Simulation summary

Crystal  Space group  Functional  Remark  Formation energy [eV/atom]
monoclinic Ba<sub>3</sub>Cu<sub>4</sub>Sb<sub>4</sub>  C2/m  BEEF-vdW  doubtful: it includes the strain energy of another functional's geometry  -0.6
Zr4N4AtI3  Fmm2  r2SCAN+D3(BJ)  -  -1.8
monoclinic KVTe<sub>2</sub>O<sub>8</sub>  C2/m  r2SCAN meta-GGA  -  -1.4
C3H5AuFN  No. 11  PBEsol+D3  doubtful: it includes the strain energy of another functional's geometry  -0.2
NiPd2CuAu4  P4/mmm  GGA-PBEsol  -  0.0
rhombohedral KNa<sub>2</sub>SbI<sub>6</sub>  R3  r2SCAN+rVV10  -  -1.0
rhombohedral La<sub>4</sub>PdCu<sub>2</sub>Si<sub>3</sub>HCl  R3m  r2SCAN meta-GGA  -  -1.0
tetragonal BaPd<sub>4</sub>Ga<sub>8</sub>  I4/mmm  r2SCAN meta-GGA  -  -0.5